Calculated properties

1. LaNaO2 (R-3m): GGA-PBEsol (remark: without LO-TO splitting) highest Γ-point phonon frequency 477 cm⁻¹
2. tetragonal Pt2NiSn (P4/mmm): optB86b-vdW (remark: without LO-TO splitting) highest Γ-point phonon frequency 194 cm⁻¹